First-principles data

[hybrid DFT (HSE06)] MgSc2Hf [P4/mmm]: conventional cell volume (4 atoms) = 94.57 Å³